Computed values

| Formula | Symmetry | Theory | Hole mass (harmonic mean over directions) [m_e] | experiment |
|---|---|---|---|---|
| zinc-blende InP | F4̄3m | SCAN | 0.158 | hole mass 0.4 m_e (sphalerite) |